1. HoRu₂B₂ (space group #70): r2SCAN volume of the conventional unit cell (40 atoms) 564.8 Å³
2. GeSiH₃ (space group #12): r2SCAN+rVV10 volume of the conventional unit cell (20 atoms) 290.8 Å³
3. TiNbGa₂ (space group #38): r2SCAN volume of the conventional unit cell 130.7 Å³, number of formula units Z 2
4. La2Cu2O5 (space group Pbam): r2SCAN+U volume of the conventional unit cell 224.8 Å³, number of atoms in the cell 18
5. Hf₂CN (space group #25): r2SCAN-L volume of the conventional unit cell 192.2 Å³, number of atoms in the cell 16
6. Ni2WO5 (space group P-1): r2SCAN+U volume of the conventional unit cell (16 atoms) 177.8 Å³
7. Pb₂V₂O₅(SeO₃)₂ (space group #2): RPBE (remark: it relaxed far from the starting structure) volume of the conventional unit cell 722.5 Å³, number of atoms in the cell 34
8. Mo₄Fe₂B (space group #227): PBE volume of the conventional unit cell 1488 Å³, number of formula units Z 16, volume per atom 13.29 Å³
9. Sn₂GeSiS₈ (space group #47): r2SCAN volume of the conventional unit cell 256.3 Å³, number of formula units Z 1
10. Y₂Sn₃S₆ (space group #12): HSE06+D3 volume of the conventional unit cell (22 atoms) 538.6 Å³, volume per atom 24.48 Å³
11. Eu₃FeO (space group #221): PET-OMat-S (machine-learned potential) volume of the conventional unit cell (Z = 1) 128.5 Å³
12. ordered MgSn₀.₅Si₀.₅N₂ (space group #121): r2SCAN volume of the conventional unit cell (16 atoms) 193.0 Å³